Simulation summary

Compound & Space group & System & Method & Remark & Result & experiment \\
\hline
PdF2-type NiF$_{2}$ & Pa$\bar{3}$, #205 & moments aligned ↑↑↓↓ & WC & - & highest spin moment of any atom 1.634 Bohr magnetons; total energy relative to the ferromagnetically initialised calculation -44.85 meV per Ni atom & NiF2 (tetragonal, P42/mnm): ordered moment = 2 μB (for Ni, 23 K) \\
Eu2H3Cl & P-3m1 & +1.6% biaxial strain in the (0001) plane & DFT-r2SCAN & - & highest spin moment of any atom 6.765 Bohr magnetons; ΔE vs. the undeformed cell 2.685 meV per atom; average in-plane stress (tensile positive) 1.668 GPa & - \\
rubidium manganese oxide (Rb$_{2}$Mn$_{3}$O$_{4}$) & P$\bar{1}$, #2 & - & DFT-PBEsol & not the ground state; doubtful: the moment doesn't fit the electron count, so bands are partly filled on this k-mesh & highest spin moment of any atom 4.021 Bohr magnetons & - \\
Cr2AuSe4 & Fd-3m & spins tetrahedral & DFT (LDA) & - & highest spin moment of any atom 2.646 Bohr magnetons; energy relative to the ferromagnetically initialized state 112.9 meV per Cr atom & - \\
chromium rhodium selenide (CrRh$_{2}$Se$_{4}$) & C2/m, #12 & two-up, one-down spin sequence & DFT-PBEsol & - & highest spin moment of any atom 2.623 Bohr magnetons; density of states within about 0.4 eV of the Fermi energy 0.530 states/eV per atom; DOS spin polarization near E$_{F}$ 3.70 % & - \\
vanadium telluride (VTe) & Cmcm, #63 & - & DFT-r2SCAN & - & highest spin moment of any atom 2.287 Bohr magnetons & - \\
MoOCl$_{3}$ & P2$_{1}$/c, #14 & - & rVV10 & - & highest spin moment of any atom 0.442 Bohr magnetons & - \\
potassium scandium iron oxide (KSc$_{2}$FeO$_{6}$) & R$\bar{3}$, #148 & lattice fixed to that of KLa$_{2}$FeO$_{6}$ & DFT-HSE06 & - & highest spin moment of any atom 2.918 Bohr magnetons & - \\